Computed values

Formula & Space group & Theory & Magnetic ordering temperature in the mean-field approximation with 4f moments omitted [K] & Curie–Weiss temperature excluding 4f moments [K] & Magnon bandwidth [meV] & Maximum magnon velocity [km s⁻¹] & Lowest magnon propagation speed [km s⁻¹] \\
\hline
Dy2Cu(SO4)2(TeO3)2 & P-1 & r2SCAN+U & 6.8 & -6.8 & 3.5 & 2.7 & 0.10 \\